Q: What does r2SCAN give for tetragonal Y4ZrN5 (I4/m)?
A: The superconducting temperature at other mu star (0.10) is 0.65 K and the superconducting temperature at other mu star (0.16) is 0.00 K.

Q: What does r2SCAN give for Zr3Ni4Ge4 (Immm)?
A: The superconducting temperature at other mu star (0.10) is 0.00 K and the superconducting temperature at other mu star (0.16) is 0.00 K.

Q: What does PBEsol with spin–orbit coupling give for tetragonal La2IrPt3Al4 (P-4m2)?
A: The superconducting temperature at other mu star (0.10) is 1.9 K and the superconducting temperature at other mu star (0.16) is 0.68 K.

Task: estimate the r2SCAN result for trigonal Ni2Ga3 (P-3m1).
Answer: superconducting temperature at other mu star (0.10) 0.00 K and superconducting temperature at other mu star (0.16) 0.00 K

Q: What does r2SCAN give for orthorhombic YNiIn2 (Cmcm)?
A: The superconducting temperature at other mu star (0.10) is 0.00 K and the superconducting temperature at other mu star (0.16) is 0.00 K.

Task: estimate the r2SCAN result for hexagonal CaPdPb (P-62m).
Answer: superconducting temperature at other mu star (0.10) 0.85 K and superconducting temperature at other mu star (0.16) 0.22 K

Task: estimate the r2SCAN result for cubic Ti2Rh6B (Fm-3m).
Answer: superconducting temperature at other mu star (0.10) 0.15 K and superconducting temperature at other mu star (0.16) 0.00 K

Q: What does PBEsol with spin–orbit coupling give for tetragonal Pt5AgSi (P4/mmm)?
A: The superconducting temperature at other mu star (0.10) is 0.00 K and the superconducting temperature at other mu star (0.16) is 0.00 K.

Task: estimate the r2SCAN result for Hf2PdSb3 (P-4m2).
Answer: superconducting temperature at other mu star (0.10) 2.5 K and superconducting temperature at other mu star (0.16) 1.0 K

Q: What does r2SCAN give for CsCl-type HfRu?
A: The superconducting temperature at other mu star (0.10) is 0.00 K and the superconducting temperature at other mu star (0.16) is 0.00 K.

Q: What does r2SCAN give for rhombohedral Zr3O (R-3c)?
A: The superconducting temperature at other mu star (0.10) is 0.00 K and the superconducting temperature at other mu star (0.16) is 0.00 K.

Q: What does r2SCAN give for orthorhombic LaZn4 (Cmcm)?
A: The superconducting temperature at other mu star (0.10) is 1.8 K and the superconducting temperature at other mu star (0.16) is 0.65 K.